Calculated properties

amorphous Hf0.54Si0.25Al0.21O1.15N0.49 by r²SCAN+rVV10 (remark: a learned potential made the glass) => average Born effective charge of Al 2.98 e, average Born effective charge of Hf 4.73 e, average Born effective charge of N -2.78 e, average Born effective charge of O -2.29 e, average Born effective charge of Si 3.37 e
amorphous SiO2–Ta2O5–ZrO2 (52.4 mol% SiO2, 19 mol% Ta2O5, 28.6 mol% ZrO2) by r²SCAN+rVV10 (remark: a learned potential made the glass) => average Born effective charge of O -2.08 e, average Born effective charge of Si 3.67 e, average Born effective charge of Ta 5.38 e, average Born effective charge of Zr 4.91 e
amorphous Zn65In25Ga10 oxide by r²SCAN+rVV10 (remark: a learned potential made the glass) => average Born effective charge of Ga 2.85 e, average Born effective charge of In 3.20 e, average Born effective charge of O -2.09 e, average Born effective charge of Zn 2.10 e
amorphous Al0.67B0.33O1.02N0.32 by r²SCAN+rVV10 (remark: a learned potential made the glass) => average Born effective charge of Al 2.76 e, average Born effective charge of B 2.07 e, average Born effective charge of N -2.08 e, average Born effective charge of O -1.83 e
amorphous Al65Hf35 oxide by r²SCAN+rVV10 (remark: a learned potential made the glass) => average Born effective charge of Al 2.91 e, average Born effective charge of Hf 4.69 e, average Born effective charge of O -2.10 e
amorphous SiO2–Al2O3–TiO2–P2O5 (44.7 mol% SiO2, 19.9 mol% Al2O3, 31.1 mol% TiO2, 4.3 mol% P2O5) by r²SCAN+rVV10 (remark: a learned potential made the glass) => average Born effective charge of Al 2.90 e, average Born effective charge of O -1.85 e, average Born effective charge of P 4.03 e, average Born effective charge of Si 3.45 e, average Born effective charge of Ti 4.12 e
amorphous Al63Hf16Zr16Si5 oxide by r²SCAN+rVV10 (remark: a learned potential made the glass) => average Born effective charge of Al 2.92 e, average Born effective charge of Hf 4.67 e, average Born effective charge of O -2.07 e, average Born effective charge of Si 3.31 e, average Born effective charge of Zr 4.70 e
amorphous Al2O3–HfO2–Sc2O3 (38.8 mol% Al2O3, 45 mol% HfO2, 16.3 mol% Sc2O3) by r²SCAN+rVV10 (remark: a learned potential made the glass) => average Born effective charge of Al 2.90 e, average Born effective charge of Hf 4.68 e, average Born effective charge of O -2.17 e, average Born effective charge of Sc 3.62 e
amorphous Hf0.8Lu0.2O0.76N0.76 by r²SCAN+rVV10 (remark: a learned potential made the glass) => average Born effective charge of Hf 4.76 e, average Born effective charge of Lu 3.83 e, average Born effective charge of N -3.31 e, average Born effective charge of O -2.71 e
amorphous Hf62Al27Zr11 oxide by r²SCAN+rVV10 (remark: a learned potential made the glass) => average Born effective charge of Al 3.04 e, average Born effective charge of Hf 4.88 e, average Born effective charge of O -2.36 e, average Born effective charge of Zr 5.05 e